- P6<sub>3</sub>/mmc Hf<sub>3</sub>Al<sub>3</sub>C<sub>5</sub>(0001)/Pmmn CuTe(001) junction: r²SCAN+rVV10 work of separation 1.48 J/m², shortest distance across 2.74 Å, contact potential -1.45 eV
- Pnnm CaCl<sub>2</sub>(010)/Imma SiB<sub>3</sub>(100) junction, coincidence cell 2: r²SCAN+rVV10 work of separation 0.895 J/m², shortest distance across 1.89 Å, interface dipole 0.107 eV
- Pnma LaBO<sub>3</sub>(101)/Fm-3m KCl(100) junction: r²SCAN+rVV10 work of separation 0.495 J/m², shortest distance across 2.58 Å, interface dipole 0.486 eV
- P-3m1 PdTe<sub>2</sub>(0001)/Pnma YScO<sub>3</sub>(110) junction: r²SCAN+rVV10 (remark: this method failed a lab check: work of separation) work of separation 0.483 J/m²